DFT results

Compound & Method & Result \\
\hline
F-43m InP(110) on I-42d ZnSnP2(110) & r2SCAN+rVV10 & reversible work per unit area to separate the interface into two free surfaces 1.80 J m⁻²; minimum film–substrate interatomic distance 2.34 angstrom; interfacial dipole -0.14 eV \\
film of NaCl(100) on KBrO$_3$(11$\bar{2}$0) & r2SCAN+rVV10 & work per unit area to separate the interface into two free surfaces 0.259 J m⁻²; shortest distance across the interface 2.35 angstrom; interfacial dipole 0.0703 eV \\